First-principles data

DFT (r2SCAN) predicts that tetragonal Ba2YCu3O6 [P4/mmm] has a conventional cell volume of 176.2 Å³, a number of atoms in the cell of 12 and a volume per atom of 14.68 Å³.
DFT (r2SCAN) predicts that NaZn5 [P6/mmm] has a unit cell volume of 99.78 Å³ and a number of formula units Z of 1.
DFT (PBE) predicts that B20 RuGe has a volume of the unit cell of 116.8 Å³ and a number of atoms in the cell of 8.
rigid-ion Morse (force field) gives MnO [R-3m] (remark: doubtful) a volume of the conventional unit cell (hexagonal axes) of 65.65 Å³, a number of formula units Z of 3 and a volume per atom of 10.94 Å³.
DFT (PBEsol) predicts that rhombohedral Sn2TaZrO6 [R3m] has a cell volume V (hexagonal axes, 30 atoms) of 415.4 Å³.
DFT (r2SCAN) gives tetragonal BaCoNiP2 [I-4m2] a unit cell volume (10 atoms) of 180.9 Å³.
PET-OMat-S (machine-learned potential) gives cubic Cs3ScF6 (cesium hexafluoroscandate) [Fm-3m] a volume of the conventional unit cell of 933.1 Å³, a number of atoms in the cell of 40 and a volume per atom of 23.33 Å³.
DFT (PBEsol) predicts that Hg4SeTe3 [P-4m2] has a unit cell volume of 265.3 Å³, a number of atoms in the cell of 8 and a volume per atom of 33.16 Å³.
hybrid DFT (HSE06) gives tetragonal V3Mn [P4/mmm] a unit cell volume of 48.89 Å³ and a number of atoms in the cell of 4.
DFT (r2SCAN) gives orthorhombic Ba3Cu6Ga5 [Immm] a volume of the unit cell of 575.7 Å³ and a number of atoms in the cell of 28.
DFT (PBEsol) gives Dy6Al2O [Fm-3m] a cell volume (Z = 4) of 842.8 Å³.
DFT (r2SCAN) predicts that orthorhombic BaPdBi [Pnma] has a conventional cell volume (Z = 4) of 346.3 Å³.
DFT (PBE) predicts that rocksalt lithium chloride [Fm-3m] has a conventional cell volume (Z = 4) of 136.6 Å³.
DFT (PBEsol) predicts that RuCo [R-3m] (remark: not the ground state) has a cell volume V (hexagonal axes, 6 atoms) of 71.40 Å³ and a volume per atom of 11.90 Å³.
DFT (PBEsol) predicts that TaMo [Cmmm] has a conventional cell volume (Z = 2) of 65.64 Å³.
DFT (r2SCAN) predicts that monoclinic Ti2V3C4 [C2/m] has a unit cell volume (Z = 2) of 184.7 Å³.
PET-OMat-S (machine-learned potential) predicts that B2 CoGa has a volume of the unit cell of 23.96 Å³, a number of formula units Z of 1 and a volume per atom of 11.98 Å³.
DFT (r2SCAN) predicts that MnP-type iridium monosilicide has a volume of the unit cell (8 atoms) of 113.0 Å³ and a volume per atom of 14.12 Å³.
HSE06+D3 predicts that trigonal K2BaGe2Te2O12 [P-3] has a cell volume (19 atoms) of 272.8 Å³ and a volume per atom of 14.36 Å³.
optPBE-vdW predicts that hexagonal YCuGe [P-6m2] has a cell volume V of 58.62 Å³ and a number of atoms in the cell of 3.
r2SCAN+rVV10 predicts that monoclinic Zn2OS [P21] has a conventional cell volume of 1230 Å³, a number of atoms in the cell of 80 and a volume per atom of 15.37 Å³.
DFT (r2SCAN) predicts that trigonal CeAuSiH [P-3m1] has a conventional cell volume of 135.4 Å³ and a number of atoms in the cell of 8.
DFT (PBEsol) predicts that B2 AuZn has a unit-cell volume (Z = 1) of 30.62 Å³.
MACE-MPA-0+D3(BJ) (machine-learned potential) predicts that trigonal InAl5As4P2 [P3m1] has a cell volume of 274.0 Å³, a number of formula units Z of 1 and a volume per atom of 22.83 Å³.